Compound, Symmetry, Functional, Remark, Result
orthorhombic Al4ZrGeO10, #38, DFT-PBEsol, -, cell volume V (Z = 2) 339.4 Å³; volume per atom 10.61 Å³
tetragonal Fe3Ni, #123, DFT (r2SCAN), -, volume of the unit cell 46.32 Å³; number of atoms in the cell 4
rhombohedral C2Si3Ge5, #160, DFT-PBEsol, -, unit cell volume (hexagonal axes) 524.2 Å³; number of formula units Z 3
monoclinic Y5HfN6, #12, MACE-MPA-0 (machine-learned potential), -, volume of the conventional unit cell (Z = 2) 339.4 Å³
tetragonal CrPd4, #87, DFT-PBEsol, not the ground state, conventional cell volume (10 atoms) 142.9 Å³; volume per atom 14.29 Å³
tetragonal Al5P2As3, #119, DFT (r2SCAN), -, unit cell volume 437.5 Å³; number of formula units Z 2
scrutinyite-type tin dioxide, -, SevenNet-0 (machine-learned potential), -, cell volume V 148.6 Å³; number of atoms in the cell 12; volume per atom 12.38 Å³
orthorhombic VNiPt2, #59, DFT (r2SCAN), -, unit-cell volume (8 atoms) 107.1 Å³; volume per atom 13.39 Å³
TaNb5Ru2, I4/mmm, DFT (r2SCAN), -, unit-cell volume 267.5 Å³; number of formula units Z 2; volume per atom 16.72 Å³
orthorhombic BeCrO3, #31, DFT (r2SCAN), -, unit-cell volume (Z = 16) 674.4 Å³
monoclinic SrLaTiMoO6, #7, hybrid DFT (HSE06), -, conventional cell volume (Z = 2) 249.0 Å³
orthorhombic Sr3P4, #43, r²SCAN+rVV10, -, cell volume 1441 Å³; number of formula units Z 8
tetragonal ZrAu4, #87, HISS+SOC, -, cell volume 177.1 Å³; number of formula units Z 2; volume per atom 17.71 Å³
tetragonal Cd5SSe4, #139, MACE-MPA-0 (machine-learned potential), -, unit cell volume 462.9 Å³; number of formula units Z 2
monoclinic In4S2Se3Te, #6, r²SCAN+D4, -, cell volume 268.7 Å³; number of formula units Z 1
rhombohedral Sn5ZnS3Se3, #146, r²SCAN+rVV10+SOC, -, unit-cell volume (hexagonal axes) 1087 Å³; number of atoms in the cell 36
tetragonal ordered W0.5Mo0.5Se3, #99, DFT-PBE, -, unit-cell volume (8 atoms) 300.9 Å³
GePbC2, P3m1, DFT-PBEsol, -, cell volume V 241.7 Å³; number of formula units Z 4
monoclinic Na2SrIn2O5, #8, hybrid DFT (HSE06), -, unit cell volume 265.0 Å³; number of formula units Z 2; volume per atom 13.25 Å³
tetragonal Sr3TiO5, #140, r²SCAN+rVV10, -, unit-cell volume 536.8 Å³; number of formula units Z 4
wurtzite magnesium sulfide, -, B1WC, -, unit cell volume (4 atoms) 89.23 Å³
monoclinic MnFe4Co3, #6, DFT-PBEsol, -, cell volume 88.70 Å³; number of formula units Z 1
Cs3Li2Mn2O8, Cm, r²SCAN+U, -, unit cell volume (30 atoms) 584.4 Å³
yttrium francisite (YCu3O2(SeO3)2Cl), -, r²SCAN+U, -, volume of the conventional unit cell (30 atoms) 417.3 Å³
orthorhombic ordered Cd0.75Hg0.25S0.5Te0.5, #25, PET-MAD-S 1.6 (machine-learned potential), -, unit cell volume 240.8 Å³; number of atoms in the cell 8
monoclinic PdNiSi2, #11, DFT-PBE, -, unit cell volume 109.5 Å³; number of formula units Z 2; volume per atom 13.69 Å³
monoclinic Rb5Cl4I, #12, vdW-DF2, -, conventional cell volume 794.7 Å³; number of formula units Z 2
monoclinic ordered RuGe0.5Si0.5, #4, DFT-PBEsol, -, unit cell volume (8 atoms) 108.1 Å³; volume per atom 13.52 Å³
CsNa2SbSe4, I-42m, PET-OMat-S (machine-learned potential), -, volume of the unit cell 564.2 Å³; number of atoms in the cell 16; volume per atom 35.26 Å³
trigonal Hf5TaC4, #156, DFT-PBE, -, unit cell volume (10 atoms) 149.7 Å³
monoclinic ordered SrIrZn0.5Cd1.5, #6, DFT (r2SCAN), -, volume of the unit cell 196.6 Å³; number of atoms in the cell 8; volume per atom 24.58 Å³
rhombohedral Mg2Zn2S3Te, #160, SevenNet-l3i5 (machine-learned potential), -, unit cell volume (hexagonal axes) 575.3 Å³; number of formula units Z 3